{"compound": "Er3Si5/Si(100) Schottky junction", "method": "r2SCAN with HSE06 band edges", "remark": "4f levels left out", "n-type SBH [eV]": 0.176, "p-type SBH [eV]": 0.943}
{"compound": "Sn2O(CN2)", "space_group": "Pccn", "system": "(001) surface, ending in half a plane of O over N, from the bulk band edges", "method": "r²SCAN", "surface IP [eV]": 5.4}
{"compound": "orthorhombic SnGeSe2", "space_group": "Pmn21", "system": "calculated at 600 K", "method": "r2SCAN+rVV10", "median group velocity of heat-carrying phonons along the direction of lowest thermal conductivity [km/s]": 1.3, "median heat-carrier lifetime in the least thermally conductive direction [ps]": 13}
{"compound": "Cs2KPuO5", "space_group": "Immm", "method": "r²SCAN", "energy above the convex hull [meV atom⁻¹]": 9, "atomization energy per atom [eV atom⁻¹]": 4.41, "volumetric mass density [g cm⁻³]": 5.58, "formation energy with SOC [eV atom⁻¹]": -2.295}
{"compound": "orthorhombic-I HfO2", "space_group": "Pbca", "method": "r²SCAN", "r2SCAN-calculated ε_inf": 4.73, "experiment": "HfO2 (phase not stated): electronic permittivity = 4 (refractive index squared)"}
{"compound": "YHfAl", "space_group": "P4/nmm", "method": "r²SCAN", "ρλ figure of merit for c-axis transport [10⁻¹⁶ Ω m²]": 21.25}
{"compound": "tetragonal Ca2LaInSi", "space_group": "I4mm", "method": "r²SCAN", "volume per atom [Å^3/atom]": 30}
{"compound": "BaSrCdLaTe4", "space_group": "Imma", "system": "Imma order with 100% unlike pairs", "method": "r2SCAN+SOC", "remark": "doubtful: it includes the strain energy of another functional's geometry", "ΔHf [eV atom⁻¹]": -1.5}